1. cubic CaO (100) covered by cubic PrH$_{2}$ (111): r2SCAN+rVV10 d$_{min}$ (film–substrate) 2.29 Å, interface dipole Δ 1.34 eV
2. 6H SiC (10$\bar{1}$0) covered by cubic GeTe (100): r2SCAN+rVV10 d$_{min}$ (film–substrate) 2.05 Å
3. triclinic HfZrO$_{4}$ (101) [baddeleyite (-101)] covered by hexagonal Zr (10$\bar{1}$0): r2SCAN+rVV10 d$_{min}$ (film–substrate) 2.13 Å, interface dipole Δ 0.95 eV
4. cubic LaNi$_{2}$ (111) covered by cubic NiSi$_{2}$ (111): r2SCAN+rVV10 d$_{min}$ (film–substrate) 2.23 Å
5. orthorhombic Sb$_{2}$Se$_{3}$ (100) covered by hexagonal LiPd (10$\bar{1}$0): r2SCAN+rVV10 d$_{min}$ (film–substrate) 2.43 Å
6. cubic Ge (100) covered by cubic PbS (100): r2SCAN+rVV10 d$_{min}$ (film–substrate) 3.13 Å, interface dipole Δ -0.636 eV
7. 6H SiC (10$\bar{1}$0) covered by trigonal MgCl$_{2}$ (0001), coincidence cell 3: r2SCAN+rVV10 d$_{min}$ (film–substrate) 3.39 Å, interface dipole Δ -0.0928 eV
8. tetragonal InGaP$_{2}$ (100) [zincblende (110)] covered by hexagonal Ti$_{3}$Al (0001): r2SCAN+rVV10 d$_{min}$ (film–substrate) 2.32 Å, interface dipole Δ -0.27 eV
9. Cmcm Nb2B3(010) on Pn-3m Cu2O(111): r2SCAN+rVV10 d$_{min}$ (film–substrate) 2.06 Å, interface dipole Δ -0.41 eV
10. tetragonal CaGeN$_{2}$ (001) covered by orthorhombic BaTiO$_{3}$ (100): r2SCAN+rVV10 d$_{min}$ (film–substrate) 1.82 Å
11. Pnnm NiSb2(010) on Fddd BaAu2P4(001): r2SCAN+rVV10 d$_{min}$ (film–substrate) 2.29 Å
12. cubic BAs (110) covered by orthorhombic NiSb$_{2}$ (110): r2SCAN+rVV10 d$_{min}$ (film–substrate) 2.12 Å, interface dipole Δ -0.378 eV
13. Fd-3m MgCu2(100) on Fd-3m Si(100): r2SCAN+rVV10 d$_{min}$ (film–substrate) 2.33 Å, interface dipole Δ -0.52 eV
14. monoclinic ZrO$_{2}$ (110) covered by hexagonal Ti (10$\bar{1}$0): r2SCAN+rVV10 d$_{min}$ (film–substrate) 2.06 Å, interface dipole Δ 0.882 eV
15. Fm-3m LaSe(100) on Fm-3m GeTe(100), fit 2: r2SCAN+rVV10 d$_{min}$ (film–substrate) 3.12 Å, interface dipole Δ -1.60 eV
16. cubic InAs (110) covered by hexagonal Sm (0001): r2SCAN+rVV10 d$_{min}$ (film–substrate) 2.81 Å, interface dipole Δ -0.82 eV